Calculated properties

| Formula | Symmetry | Theory | Share of polar phonons in the pure crystal's scattering of holes at 600 K [%] | Ratio of the best axis's peak power factor with holes at 600 K by AMSET to the worst axis's at that doping | Peak power factor with holes at 600 K by AMSET along the best axis [μW/(cm K²)] | Conductivity with 10¹⁹ holes per cm³ at 600 K by AMSET [S/cm] | Mobility with 10¹⁹ holes per cm³ at 600 K by AMSET [cm²/(V s)] |
|---|---|---|---|---|---|---|---|
| NaGaTe2 | I4/mcm | AMSET without the carriers' screening of phonons (r2SCAN's bands fitted to HSE06's, with spin-orbit coupling) | 98 | 1.3 | 10.2 | 18 | 11 |
| Sr3ZnON2 | P4/mmm | AMSET without the carriers' screening of phonons (r2SCAN's bands fitted to HSE06's, with spin-orbit coupling) | 98 | 38.2 | 5.8 | 5 | 3 |
| Sr3Ge2O7 | I4/mmm | AMSET without the carriers' screening of phonons (r2SCAN's bands fitted to HSE06's, with spin-orbit coupling) | 97 | 4.9 | 5.4 | 1 | 1 |